Q: What does r2SCAN meta-GGA give for V$_{4}$MoCr$_{3}$ (Pmmm, no. 47)?
A: The resistivity times mean free path along worst axis is 11.6 ×10⁻¹⁶ Ω m² and the spin polarisation of current is -7 %.

Task: estimate the r2SCAN meta-GGA result for ZnIn14Ga (Cmmm).
Answer: resistivity times mean free path along worst axis 9.91 ×10⁻¹⁶ Ω m²